Computed values

formula, symmetry, method, result
NaMn(SeO₄)₂, "C2/m, no. 12", r2SCAN shifted to the HSE06 gap, principal refractive index at 589 nm (9° from b) 1.82; refractive index at 589 nm at 15° to the c axis 1.82; refractive index at 589 nm for light polarized at 17° to a 1.88
Sr₂Cr₂O₇, "P1̄, no. 2", r2SCAN+U shifted to the HSE06 gap, principal refractive index at 589 nm (30° from b) 2.13; refractive index at 589 nm for light polarized at 8° to a 2.18; refractive index at 589 nm at 23° to the c axis 2.29
FeInIrO₆, "P3̄1c, no. 163", r2SCAN+U shifted to the HSE06 gap, refractive index for 589 nm light polarised normal to the c axis 2.96; index of refraction for c-polarized light (589 nm) 3.28
potassium zirconate, "Pnma, no. 62", r2SCAN shifted to the HSE06 gap, refractive index na at 589 nm 1.77; refractive index nb at 589 nm 1.73; index of refraction for c-polarized light (589 nm) 1.79
C₂₈H₃₆N₂O₄S₂, "P1̄, no. 2", r2SCAN+rVV10 shifted to the HSE06 gap, refractive index at 589 nm for light polarized at 49° to a 1.60; refractive index at 589 nm for light polarized at 50° to a 1.95; principal refractive index at 589 nm (26° from b) 2.16
NpSeF, "P6̄m2, no. 187", r2SCAN shifted to the HSE06 gap, refractive index for 589 nm light polarised normal to the c axis 2.63; index of refraction for c-polarized light (589 nm) 2.50
thallium acetylacetonate, "Iba2, no. 45", r2SCAN+rVV10 shifted to the HSE06 gap, refractive index na at 589 nm 1.89; refractive index nb at 589 nm 1.86; index of refraction for c-polarized light (589 nm) 1.95
C₇H₁₁NO₃S, "Cc, no. 9", r2SCAN+rVV10 shifted to the HSE06 gap, refractive index at 589 nm at 30° to the c axis 1.65; refractive index nb at 589 nm 1.67; refractive index at 589 nm for light polarized at 46° to a 1.67
KIrZnH6, P312, r2SCAN shifted to the HSE06 gap, refractive index for 589 nm light polarised normal to the c axis 2.03; index of refraction for c-polarized light (589 nm) 1.84
KNiRuBr₆, "P312, no. 149", r2SCAN+U+rVV10 shifted to the HSE06 gap, refractive index for 589 nm light polarised normal to the c axis 2.22; index of refraction for c-polarized light (589 nm) 2.04
Na₂CrMoO₄, "P2/m, no. 10", r2SCAN+U shifted to the HSE06 gap, refractive index along c* at a wavelength of 589 nm 1.99; refractive index na at 589 nm 2.22; refractive index nb at 589 nm 2.24
C₂₀H₁₂CuN₂O₄, "P2₁/c, no. 14", r2SCAN+rVV10 shifted to the HSE06 gap, refractive index at 589 nm at 44° to the c axis 1.67; refractive index nb at 589 nm 1.74; refractive index at 589 nm for light polarized at 46° to a 1.99